| compound | space group | functional | result |
|---|---|---|---|
| HgIn4As4Se | R3m | SevenNet-l3i5+D3(BJ) (machine-learned potential) | cell volume V (hexagonal axes) 863.7 Å³; number of atoms in the cell 30; volume per atom 28.79 Å³ |
| ZnMg4O5 | No. 87 | HSE06 | cell volume V 187.4 Å³; number of formula units Z 2; volume per atom 9.371 Å³ |